{"formula": "HoZrPt intermetallic", "sg": "P-62m", "xc": "r2SCAN meta-GGA", "remark": "the crystal is unstable", "energy released on reaction with solid magnesium [eV per Mg atom]": 0.33}
{"formula": "chromium gallium selenide (Cr2Ga2Se5)", "sg": "P-3m1", "xc": "HSE06 hybrid DFT", "density of states within about 0.2 eV of the Fermi energy [states/eV per atom]": 0.296, "max. atomic spin moment ms [Bohr magnetons]": 3.811}
{"formula": "V6MnSi", "sg": "Pm-3", "xc": "r2SCAN meta-GGA", "V-site Vzz [×10²¹ V/m²]": -3.59, "EFG asymmetry (V)": 0.96, "absolute value of eQV_zz/h at the vanadium nucleus [MHz]": 4.51, "highest pure quadrupole resonance frequency of vanadium [MHz]": 0.871, "Mn-site Vzz [×10²¹ V/m²]": 0.00, "Si-site Vzz [×10²¹ V/m²]": 0.00}
{"formula": "shirokshinite (KNaMg2Si4O10F2)", "case": "T = 300 K", "xc": "r2SCAN meta-GGA", "frequency ω at which the normalized cumulative κL of 100 nm grains reaches 50% [cm⁻¹]": 160, "frequency ω at which the normalized cumulative κL of 100 nm grains reaches 90% [cm⁻¹]": 335}
{"formula": "sodium platinum germanide (Na3Pt4Ge4)", "sg": "I-43m", "xc": "r2SCAN meta-GGA", "Pt 5d contribution to N(EF) in states per eV per Pt atom": 0.19, "Ge 4s contribution to N(EF) in states per eV per Ge atom": 0.048, "Ge 4p contribution to N(EF) in states per eV per Ge atom": 0.36}
{"formula": "La2Pd3AgSn4 intermetallic", "sg": "P-4m2", "xc": "r2SCAN meta-GGA", "V/N [Å³ per atom]": 23.1}
{"formula": "Zn2Mn(PO4)2", "sg": "P21/c", "case": "T = 600 K", "xc": "r²SCAN+U", "median mean free path of heat-carrying phonons [nm]": 4.4, "median vg of heat-carrying phonons [km s⁻¹]": 2.4, "thermal-conductivity-weighted median phonon lifetime [ps]": 1.5}
{"formula": "Ce2Rh2Ga intermetallic", "sg": "P-1", "xc": "r2SCAN meta-GGA", "Ce 5d contribution to N(EF) in states per eV per Ce atom": 0.58, "Ce 4f contribution to N(EF) in states per eV per Ce atom": 1.40, "Rh 4d contribution to N(EF) in states per eV per Rh atom": 0.25, "Ga 4s contribution to N(EF) in states per eV per Ga atom": 0.052, "Ga 4p contribution to N(EF) in states per eV per Ga atom": 0.39}